Simulation summary

Q: What does r2SCAN+rVV10 give for anti-Ruddlesden–Popper Bi₂Ca₄O?
A: The unit cell volume (Z = 2) is 365.3 Å³ and the volume per atom is 26.09 Å³.

Q: What does DFT (PBE) give for Cu3Au-type InLa₃?
A: The unit cell volume is 130.8 Å³ and the number of formula units Z is 1.